Simulation summary

crystal  space group  method  remark  total spin moment [μB per formula unit]
Heusler Co<sub>2</sub>MnGe  -  PBEsol  -  5.0
LuMnO3  P63cm  r²SCAN+D4  -  1.33
CsRh<sub>3</sub>PtGe<sub>3</sub>  #67  r2SCAN  -  0.00
Os<sub>2</sub>Ir<sub>3</sub>PtBe<sub>3</sub>  #107  r2SCAN  -  0.00
PrZnSbO  #129  PBEsol  other calculations of this phase find no net moment  2.01
Sc<sub>5</sub>Si<sub>2</sub>Te<sub>2</sub>  #64  r2SCAN  -  1.96
Co2NiCu  I4/mmm  PBEsol  another spin order may be lower  3.79
V<sub>2</sub>O<sub>5</sub>  #62  HSE06  -  0.00
RbTiBr<sub>3</sub>  #194  rev-vdW-DF2  other calculations of this phase find no net moment  1.37
CsNbTe<sub>3</sub>  #194  r²SCAN+rVV10  -  0.00
ScTiRhPd  #216  r2SCAN  -  0.00
TiNiCl6  P-31m  rev-vdW-DF2  another spin order may be lower  2.0
Y<sub>4</sub>Mg<sub>5</sub>Co<sub>2</sub>  #10  r2SCAN  -  0.00
NaOH·3H<sub>2</sub>O  #36  r²SCAN+rVV10  -  0.00
ThCr2Si2-type YIr<sub>2</sub>Si<sub>2</sub>  -  r2SCAN  -  0.00
Gd<sub>2</sub>Co<sub>2</sub>Hg  #65  r2SCAN  -  12.72
UCu<sub>4</sub>Au  #216  r2SCAN  -  0.00
BaPt(CN)<sub>4</sub>  #12  r²SCAN+rVV10  -  0.00
PdNi3  I4/mmm  LDA  -  2.30
Ac<sub>2</sub>W<sub>2</sub>O<sub>7</sub>  #88  r²SCAN+U  -  4.00
trigonal IrTe<sub>2</sub>  -  vdW-DF-cx  -  0.00
Tl<sub>2</sub>CuBeCl<sub>6</sub>  #2  r²SCAN+rVV10  -  0.00
VW<sub>3</sub>S<sub>2</sub>Se<sub>6</sub>  #187  r²SCAN+D3(BJ)  another spin order may be lower  1.00
SnSeS  #166  rev-vdW-DF2  -  0.00